* Ti₄FeRu₅ (P4/mmm, #123): r2SCAN n(Ti 3d) per atom summed over filled states 2.8, centroid of the occupied Ti 3d PDOS (E_F = 0) -2.53 eV, n(Fe 3d) per atom summed over filled states 6.4, centroid of the occupied Fe 3d PDOS (E_F = 0) -3.70 eV, n(Ru 4d) per atom summed over filled states 7.4, centroid of the occupied Ru 4d PDOS (E_F = 0) -2.73 eV
* Zn2VN3 (Cmc21), Li on Zn's site, in equilibrium with the phases into which the crystal would decompose: r2SCAN with HSE06 band edges defect formation energy ΔH_D,q (q = +1, E_F = E_V) 2.85 eV, defect formation energy ΔH_D,q (q = 0, E_F = E_V) 2.21 eV, defect formation energy ΔH_D,q (q = -1, E_F = E_V) 2.26 eV
* YCuSnS₃ (Ama2, #40): MACE-MPA-0 (machine-learned potential) polycrystalline shear modulus in the Voigt-Reuss-Hill approximation 17.23 GPa, E_VRH 44.60 GPa, Hill-averaged Poisson ratio 0.294, v_L (polycrystal) 3.601 km s⁻¹, speed of sound (shear waves, polycrystal) 1.944 km s⁻¹, Θ_D (elastic) 229.5 K
* C-type AlP₃O₉: r2SCAN shear modulus 65.3 GPa, elastic modulus 149 GPa, Poisson's ratio σ 0.14, volumetric mass density 2.94 g cm⁻³, bulk modulus 68.7 GPa, A_U 0.24 [lab value: density = 2.9 g/cm³ (monoclinic, single crystal, direct density measurement)]
* Nd₂AuP₂O (C2/m, #12): r2SCAN E_f -1.9 eV atom⁻¹
* MgFe₂O₄ (Imma, #74): rVV10 (remark: the same as without the splitting, since it is a metal in rVV10) highest Γ-point phonon frequency including LO-TO splitting 607 cm^-1
* K₆Au₂HgO (C2/m, #12): r2SCAN Fermi-level density of states g(E_F) in the presence of SOC 0.28 per eV per atom
* Lu₂WO₆ (P2₁2₁2₁, #19), O-site C, Wyckoff position 4a (0.18, 0.64, 0.82): r2SCAN with HSE06 band edges (remark: further charges may be stable) zero-phonon line (ZPL) for hole capture at q = +1 2.62 eV, reorganization energy for hole capture by the q = +1 defect 1.06 eV, average phonon energy for hole capture in charge state +1 83 meV, HR factor S, lower limit (h⁺ capture, charge state +1) 12.8, ΔE_b (classical, nonradiative hole capture, q = +1) 0.58 eV, emission maximum assuming radiative hole capture by a center of charge +1 1.57 eV